First-principles data

| Crystal | Symmetry | Method | Result | measured |
|---|---|---|---|---|
| FeTi4S8 | C2/m | r2SCAN | E_above_hull 0.0 meV per atom; cohesive energy per atom 5.04 eV atom⁻¹; DOS(EF) 0.44 per eV per atom; bare electronic specific heat coefficient γ 13.5 mJ/(mol K²); mass density 3.57 g cm⁻³ | - |
| Ti2Ni3Pd3 | Pmmm | r2SCAN | E_above_hull 61 meV per atom; cohesive energy per atom 4.95 eV atom⁻¹; DOS(EF) 0.25 per eV per atom; bare electronic specific heat coefficient γ 4.64 mJ/(mol K²); mass density 9.34 g cm⁻³ | - |
| Au5Al2 | C2/c | r2SCAN | E_above_hull 14 meV per atom; cohesive energy per atom 3.74 eV atom⁻¹; DOS(EF) 0.25 per eV per atom; bare electronic specific heat coefficient γ 4.20 mJ/(mol K²); mass density 14.32 g cm⁻³; ΔHf (incl. SOC) -0.283 eV atom⁻¹ | Au5Al2 (orthorhombic): density 14.9 g/cm³ |
| Ca3Ag3SiP2 | P-62m | r2SCAN | E_above_hull 22 meV per atom; cohesive energy per atom 3.66 eV atom⁻¹; DOS(EF) 0.23 per eV per atom; bare electronic specific heat coefficient γ 4.86 mJ/(mol K²); mass density 4.92 g cm⁻³ | - |
| La2Zn3Si | Fmmm | r2SCAN | E_above_hull 26 meV per atom; cohesive energy per atom 3.36 eV atom⁻¹; DOS(EF) 0.62 per eV per atom; bare electronic specific heat coefficient γ 8.70 mJ/(mol K²); mass density 6.11 g cm⁻³ | - |
| LaYNi2Ge4 | Amm2 | r2SCAN | E_above_hull 5 meV per atom; cohesive energy per atom 4.88 eV atom⁻¹; DOS(EF) 0.42 per eV per atom; bare electronic specific heat coefficient γ 8.00 mJ/(mol K²); mass density 7.15 g cm⁻³ | - |
| NaSrRu2O8 | I-4 | r2SCAN | E_above_hull 25 meV per atom; cohesive energy per atom 4.67 eV atom⁻¹; DOS(EF) 0.39 per eV per atom; bare electronic specific heat coefficient γ 10.9 mJ/(mol K²); mass density 4.31 g cm⁻³ | - |
| La4Ir3Ge | Pmm2 | r2SCAN | E_above_hull 53 meV per atom; cohesive energy per atom 5.92 eV atom⁻¹; DOS(EF) 0.51 per eV per atom; bare electronic specific heat coefficient γ 9.60 mJ/(mol K²); mass density 10.1 g cm⁻³; ΔHf (incl. SOC) -0.781 eV atom⁻¹ | - |
| MoNi2Pt9 | P4/mmm | r2SCAN | E_above_hull 30 meV per atom; cohesive energy per atom 5.66 eV atom⁻¹; DOS(EF) 0.95 per eV per atom; bare electronic specific heat coefficient γ 26.8 mJ/(mol K²); mass density 18.56 g cm⁻³; ΔHf (incl. SOC) -0.142 eV atom⁻¹ | - |
| MnBr4 | C2/c | r²SCAN+U+rVV10 | E_above_hull 167 meV per atom; DOS(EF) 0.42 per eV per atom; bare electronic specific heat coefficient γ 4.90 mJ/(mol K²); mass density 4.54 g cm⁻³ | - |
| K3BiPu3S8 | R-3m | r²SCAN+rVV10 | E_above_hull 8 meV per atom; cohesive energy per atom 4.40 eV atom⁻¹; DOS(EF) 0.59 per eV per atom; bare electronic specific heat coefficient γ 20.7 mJ/(mol K²); mass density 5.19 g cm⁻³; ΔHf (incl. SOC) -1.641 eV atom⁻¹ | - |
| Mn2Al | I4/mmm | r2SCAN | E_above_hull 38 meV per atom; cohesive energy per atom 3.54 eV atom⁻¹; DOS(EF) 0.77 per eV per atom; bare electronic specific heat coefficient γ 5.43 mJ/(mol K²); mass density 5.61 g cm⁻³ | - |
| Sr2IrO4 | I4/mmm | r2SCAN | E_above_hull 26 meV per atom; cohesive energy per atom 5.33 eV atom⁻¹; DOS(EF) 0.30 per eV per atom; bare electronic specific heat coefficient γ 4.97 mJ/(mol K²); mass density 7.40 g cm⁻³; ΔHf (incl. SOC) -2.197 eV atom⁻¹ | Sr2IrO4 (I41/acd): Sommerfeld coefficient 7 mJ/(mol K²) (single crystal, fit of C(T) over 10-50 K, specific heat) |
| CrNi3P4 | Pm | r2SCAN | E_above_hull 68 meV per atom; cohesive energy per atom 4.32 eV atom⁻¹; DOS(EF) 0.35 per eV per atom; bare electronic specific heat coefficient γ 6.56 mJ/(mol K²); mass density 6.00 g cm⁻³ | - |
| Zr2MnFe | P4/mmm | r2SCAN | E_above_hull 138 meV per atom; cohesive energy per atom 4.82 eV atom⁻¹; DOS(EF) 1.16 per eV per atom; bare electronic specific heat coefficient γ 10.92 mJ/(mol K²); mass density 6.84 g cm⁻³ | - |
| La2IrAgC | P4/mmm | r2SCAN | E_above_hull 0.0 meV per atom; cohesive energy per atom 5.61 eV atom⁻¹; DOS(EF) 0.36 per eV per atom; bare electronic specific heat coefficient γ 4.20 mJ/(mol K²); mass density 8.71 g cm⁻³; ΔHf (incl. SOC) -0.520 eV atom⁻¹ | - |
| CeAuSn | P63/mmc | r2SCAN | E_above_hull 35 meV per atom; cohesive energy per atom 4.41 eV atom⁻¹; DOS(EF) 0.24 per eV per atom; bare electronic specific heat coefficient γ 1.74 mJ/(mol K²); mass density 9.71 g cm⁻³; ΔHf (incl. SOC) -0.866 eV atom⁻¹ | - |
| LaPdAl5 | P4/mmm | r2SCAN | E_above_hull 122 meV per atom; cohesive energy per atom 4.19 eV atom⁻¹; DOS(EF) 0.35 per eV per atom; bare electronic specific heat coefficient γ 5.81 mJ/(mol K²); mass density 4.61 g cm⁻³ | - |
| RhPdGa2 | P4/mmm | r2SCAN | E_above_hull 64 meV per atom; cohesive energy per atom 4.43 eV atom⁻¹; DOS(EF) 0.37 per eV per atom; bare electronic specific heat coefficient γ 3.52 mJ/(mol K²); mass density 10.28 g cm⁻³ | - |
| Zr4CoNiBi2 | Pm | r2SCAN | E_above_hull 85 meV per atom; cohesive energy per atom 4.96 eV atom⁻¹; DOS(EF) 0.59 per eV per atom; bare electronic specific heat coefficient γ 11.20 mJ/(mol K²); mass density 8.95 g cm⁻³; ΔHf (incl. SOC) -0.354 eV atom⁻¹ | - |
| Sc4Rh2Pd3 | P-3m1 | r2SCAN | E_above_hull 104 meV per atom; cohesive energy per atom 5.25 eV atom⁻¹; DOS(EF) 0.52 per eV per atom; bare electronic specific heat coefficient γ 11.07 mJ/(mol K²); mass density 7.71 g cm⁻³ | - |
| Sc6Ir2Ga | Immm | r2SCAN | E_above_hull 57 meV per atom; cohesive energy per atom 5.29 eV atom⁻¹; DOS(EF) 0.92 per eV per atom; bare electronic specific heat coefficient γ 19.53 mJ/(mol K²); mass density 6.47 g cm⁻³; ΔHf (incl. SOC) -0.704 eV atom⁻¹ | - |
| Hf3Ti2As3 | P63/mcm | r2SCAN | E_above_hull 88 meV per atom; cohesive energy per atom 5.58 eV atom⁻¹; DOS(EF) 0.83 per eV per atom; bare electronic specific heat coefficient γ 15.76 mJ/(mol K²); mass density 10.25 g cm⁻³; ΔHf (incl. SOC) -0.951 eV atom⁻¹ | - |
| MoFe6Al5 | Cmmm | r2SCAN | E_above_hull 119 meV per atom; cohesive energy per atom 4.44 eV atom⁻¹; DOS(EF) 0.55 per eV per atom; bare electronic specific heat coefficient γ 15.5 mJ/(mol K²); mass density 6.30 g cm⁻³ | - |